{"compound": "tetragonal Ge2SeTe", "space_group": "I-42d, no. 122", "method": "r2SCAN", "cell volume [Å³]": 485.0, "number of formula units Z": 4}